compound  space group  system  method  surface electron affinity (EA) [eV]
(1 1 0)-oriented orthorhombic K₂LiGaAs₂ surface  Cmce  film thickness 14.4 Å  DFT (PBEsol)  2.52
CeTeCl  Pnma  (001) surface, ending in Cl over Ce, from the bulk band edges  r2SCAN+rVV10  4.76
CrO2F2  P21/c  (100) surface, ending in O over O and Cr, from the bulk band edges  r2SCAN+rVV10  6.28
(1 1 0)-oriented tetragonal BeCN₂ surface  I4̄2d  N termination above BeC, from the bulk band edges  r2SCAN meta-GGA  2.19
(0 1 0)-oriented orthorhombic ordered Mg₀.₅Zn₀.₅O surface  Pna2₁  MgZnO₂ termination above MgZnO₂, pattern: 2 of 2 that end so, from the bulk band edges  HSE06 hybrid DFT  3.03
orthorhombic dirubidium pentasulfide (Rb₂S₅)  P2₁2₁2₁  (0 1 1) surface plane, half a layer of S termination above Rb₂S₂, from the bulk band edges  HSE06 hybrid DFT  2.20
(0 0 1)-oriented tetragonal yttrium oxide fluoride surface  -  half a layer of F termination above Y, from the bulk band edges  HSE06 hybrid DFT  1.30
(101̄1)-oriented rhombohedral CaIn₂As₂ surface  R3̄m  half a layer of Ca termination above As, from the bulk band edges  HSE06 hybrid DFT  2.62
orthorhombic rubidium fluoroberyllate (Rb₂BeF₄)  Pnma  (1 0 0) surface plane, Rb termination above F, from the bulk band edges  HSE06 hybrid DFT  -1.30
triclinic In₂O(PO₄)  P1̄  (1 0 2̄) surface plane, O termination above O and O, from the bulk band edges  HSE06 hybrid DFT  3.70
CuCoF4  Cmmm  (111) surface, ending in 2 F over CuCo, from the bulk band edges  HSE06 hybrid DFT  4.84
c-Zr3N4  I-43d  (110) surface, ending in half a plane of Zr over ZrN, from the bulk band edges  r2SCAN meta-GGA  1.93
(0 1 1)-oriented β-germanium(IV) selenide surface  P2₁/c  2 Se termination above Se, Se, Ge and 2 Ge, from the bulk band edges  HSE06 hybrid DFT  3.87
(1 1 1)-oriented monoclinic Ba₂Cu₂O₃ surface  C2/m  O termination above Cu, from the bulk band edges  HSE06 hybrid DFT  1.14
SrMn2F6  P-31m  (10-11) surface, 10.5 Å film  DFT (PBEsol)  2.63
(1 0 2̄)-oriented monoclinic Na₃GaS₃ surface  P2₁/c  Na termination above Na, from the bulk band edges  HSE06 hybrid DFT  1.24
hexagonal AlB₂N₃  P6₃/mcm  two-dimensional structure, 2-layer slab  HSE06 hybrid DFT  1.43
sulvanite-type Cu3TaS4  P-43m  (100) surface, ending in half a plane of Cu over 2 S, from the bulk band edges  HSE06 hybrid DFT  2.33
Ba3B6O11F2  P21  (10-1) surface, ending in 3 O over O, from the bulk band edges  r2SCAN meta-GGA  0.80
(101̄0)-oriented rhombohedral CaLa₂ZrO₆ surface  R3̄  film thickness 6.9 Å  r2SCAN+D3(BJ)-ATM  1.76
(1 0 1̄)-oriented monoclinic GdTa₃O₉ surface  P2₁/m  2 O termination above Gd and O, from the bulk band edges  r2SCAN meta-GGA  2.45
(1 1 0)-oriented monoclinic Mg₃Nb₂O₈ surface  C2/m  half a layer of Mg termination above O, O, Mg and Nb, from the bulk band edges  r2SCAN meta-GGA  1.44
(1 1 0)-oriented cubic ordered In₀.₇₅Al₀.₂₅Sb surface  P4̄3m  InAlSb₂ termination above In₂Sb₂, from the bulk band edges  r2SCAN+rVV10  4.27
monoclinic sodium indium double tungstate (NaInW₂O₈)  P2/c  (0 1 0) surface plane, 4 O termination above NaIn, from the bulk band edges  r2SCAN meta-GGA  3.60
Sr4Fe4O11  Cmmm  (021) surface, ending in O over Fe4O5, from the bulk band edges  HSE06 hybrid DFT  5.02
(0 0 1)-oriented triclinic Rb₄B₉S₉ surface  P1̄  Rb termination above S, from the bulk band edges  HSE06 hybrid DFT  1.12
(0 0 1)-oriented orthorhombic GaSbS₃ surface  Pnma  S termination above Sb, from the bulk band edges  HSE06 hybrid DFT  3.93
(1 1 0)-oriented monoclinic W(PO₄)F surface  C2/c  half a layer of W termination above F, from the bulk band edges  r2SCAN+U  4.61
(2 1 1)-oriented cubic Zr₃SnO₈ surface  P4̄3m  O (out of ZrSnO₂) termination above O, half a layer of O and 2 Zr, from the bulk band edges  r2SCAN meta-GGA  3.27
(2 0 1̄)-oriented monoclinic Cu₂Al₂TeS₃ surface  C2  S termination above Al, from the bulk band edges  HSE06 hybrid DFT  3.79
Sr5Sb3F  I4/mcm  (101) surface, ending in half a plane of Sr over Sb, from the bulk band edges  r2SCAN+rVV10  1.28
(0 1 0)-oriented beta-aluminum trifluoride surface  -  half a layer of Al termination above F, from the bulk band edges  r2SCAN meta-GGA  2.76